Sr2PdGa7 (P-4m2) was studied in r2SCAN, where its reflectivity (450 nm) equals 58 %, its reflectivity (550 nm) equals 61 %, its reflectivity (633 nm) equals 57 % and its reflectivity (650 nm) equals 56 %.
Ce2ZrSe5 (Pnma) was studied in r2SCAN, where its density of states effective mass for electrons equals 0.71 m_e, its effective density of states for electrons at T = 300 K equals 1.5e+19 per cm³, its E(next same-spin CB) − E(lowest CB) equals 0.11 eV, its ΔE from CBM to opposite-spin CBM equals 0.27 eV, its hole effective mass mh* equals 16 m_e and its density of states effective mass of holes equals 6.6 m_e.
Within r2SCAN, enargite-type Cu3SbS4 is found to have a mean Bader atomic volume of copper of 13.7 Å^3, a mean Bader atomic volume of antimony of 20.0 Å^3 and a mean Bader atomic volume of sulfur of 23.4 Å^3.
Within HSE06, In4ZrTe4 (P-1) (uniaxially strained by +1% along [001]) is found to have a calculated Eg of 0.00 eV.